Simulation summary

crystal & functional & valence offset (film less substrate) [eV] & conduction offset (film less substrate) [eV] \\
\hline
cubic Rb2O(111)/cubic GaAs(111)B heterostructure & r2SCAN+rVV10 with HSE06 band edges & -0.776 & 0.665 \\
R-3m RbLaS2(10-14) on I-42m Cu2CdSiTe4(001) & r2SCAN+rVV10 with HSE06 band edges & -1.48 & 0.806 \\